hexagonal Ti₄InC₂Te (space group P-6m2, #187) by r²SCAN -> Ti 3d orbital occupancy per atom 2.9, DOS-weighted average of E − EF over occupied Ti 3d states -2.45 eV, In 5s orbital occupancy per atom 1.2, DOS-weighted average of E − EF over occupied In 5s states -5.35 eV, In 5p orbital occupancy per atom 2.3, DOS-weighted average of E − EF over occupied In 5p states -2.61 eV
monoclinic Rb₆Br₅F (space group C2/m, #12) by r2SCAN+rVV10 -> Rb 4p orbital occupancy per atom 6.0, VBM-referenced center of mass of the occupied Rb 4p partial DOS -8.82 eV, Br 4p orbital occupancy per atom 5.8, VBM-referenced center of mass of the occupied Br 4p partial DOS -0.47 eV, F 2p orbital occupancy per atom 5.8, VBM-referenced center of mass of the occupied F 2p partial DOS -1.22 eV
C6H3ClF5N (space group P-1) by r2SCAN+rVV10 -> C 2p orbital occupancy per atom 2.3, VBM-referenced center of mass of the occupied C 2p partial DOS -5.82 eV, H 1s orbital occupancy per atom 0.5, VBM-referenced center of mass of the occupied H 1s partial DOS -7.15 eV, N 2p orbital occupancy per atom 3.9, VBM-referenced center of mass of the occupied N 2p partial DOS -7.45 eV
monoclinic Ba₂Ga₃Si₂ (space group C2/m, #12) by r²SCAN -> Si 3p orbital occupancy per atom 3.1, DOS-weighted average of E − EF over occupied Si 3p states -3.30 eV
triclinic C₈H₂₀I₄N₄Zn (space group P-1, #2) by r2SCAN+rVV10 -> C 2p orbital occupancy per atom 2.9, VBM-referenced center of mass of the occupied C 2p partial DOS -5.58 eV, I 5p orbital occupancy per atom 5.3, VBM-referenced center of mass of the occupied I 5p partial DOS -1.18 eV
monoclinic Y₂CuAl₂ (space group C2/m, #12) by r²SCAN -> Y 4d orbital occupancy per atom 2.0, DOS-weighted average of E − EF over occupied Y 4d states -1.70 eV, Cu 3d orbital occupancy per atom 9.7, DOS-weighted average of E − EF over occupied Cu 3d states -3.24 eV, Al 3p orbital occupancy per atom 2.5, DOS-weighted average of E − EF over occupied Al 3p states -1.91 eV
triclinic C₁₀H₁₂Cl₂CuN₄O₂ (space group P-1, #2) by r2SCAN+rVV10 -> N 2p orbital occupancy per atom 3.4, VBM-referenced center of mass of the occupied N 2p partial DOS -5.16 eV, H 1s orbital occupancy per atom 0.6, VBM-referenced center of mass of the occupied H 1s partial DOS -6.32 eV, Cl 3p orbital occupancy per atom 5.6, VBM-referenced center of mass of the occupied Cl 3p partial DOS -1.37 eV
tetragonal Sr₅Mg₄Ga (space group P4/mmm, #123) by r²SCAN -> Ga 4s orbital occupancy per atom 1.7, DOS-weighted average of E − EF over occupied Ga 4s states -5.61 eV, Ga 4p orbital occupancy per atom 2.9, DOS-weighted average of E − EF over occupied Ga 4p states -1.03 eV
Ag2CuAuF6 (space group P-1) by r²SCAN -> Ag 4d orbital occupancy per atom 9.9, VBM-referenced center of mass of the occupied Ag 4d partial DOS -1.64 eV, Cu 3d orbital occupancy per atom 9.1, VBM-referenced center of mass of the occupied Cu 3d partial DOS -2.06 eV, Au 5d orbital occupancy per atom 9.2, VBM-referenced center of mass of the occupied Au 5d partial DOS -3.30 eV
orthorhombic CsTlTeSe₃ (space group Cmcm, #63) by r2SCAN+rVV10 -> Cs 5p orbital occupancy per atom 6.0, VBM-referenced center of mass of the occupied Cs 5p partial DOS -8.60 eV, Tl 6s orbital occupancy per atom 2.0, VBM-referenced center of mass of the occupied Tl 6s partial DOS -4.58 eV, Tl 6p orbital occupancy per atom 1.0, Te 5s orbital occupancy per atom 1.8
tetragonal Sr₂Au₃Zn₄Al (space group P-4m2, #115) by r²SCAN -> Au 5d orbital occupancy per atom 9.8, DOS-weighted average of E − EF over occupied Au 5d states -4.91 eV, Zn 3d orbital occupancy per atom 10, DOS-weighted average of E − EF over occupied Zn 3d states -7.52 eV, Al 3p orbital occupancy per atom 3.1, DOS-weighted average of E − EF over occupied Al 3p states -2.60 eV
C15H14N4O (space group P-1) by r2SCAN+rVV10 -> N 2p orbital occupancy per atom 3.6, VBM-referenced center of mass of the occupied N 2p partial DOS -4.80 eV
monoclinic BaIrAuBi₂ (space group P2₁/m, #11) by r2SCAN+rVV10 -> Ba 5p orbital occupancy per atom 6.0, DOS-weighted average of E − EF over occupied Ba 5p states -13.66 eV, Ir 5d orbital occupancy per atom 8.3, DOS-weighted average of E − EF over occupied Ir 5d states -2.32 eV, Au 5d orbital occupancy per atom 9.8, DOS-weighted average of E − EF over occupied Au 5d states -4.42 eV
triclinic C₁₄H₈S₄ (space group P-1, #2) by r2SCAN+rVV10 -> C 2p orbital occupancy per atom 3.1, H 1s orbital occupancy per atom 0.7, VBM-referenced center of mass of the occupied H 1s partial DOS -7.14 eV, S 3p orbital occupancy per atom 3.9, VBM-referenced center of mass of the occupied S 3p partial DOS -4.81 eV
orthorhombic Pd₄Ag (space group Immm, #71) by r²SCAN -> Pd 4d orbital occupancy per atom 9.3, DOS-weighted average of E − EF over occupied Pd 4d states -2.33 eV, Ag 4d orbital occupancy per atom 9.8, DOS-weighted average of E − EF over occupied Ag 4d states -4.21 eV
C7H7BrSe (space group Pna21) by r2SCAN+rVV10 -> C 2p orbital occupancy per atom 3.1, H 1s orbital occupancy per atom 0.7, VBM-referenced center of mass of the occupied H 1s partial DOS -6.34 eV, Se 4p orbital occupancy per atom 4.0, VBM-referenced center of mass of the occupied Se 4p partial DOS -2.62 eV, Br 4p orbital occupancy per atom 5.1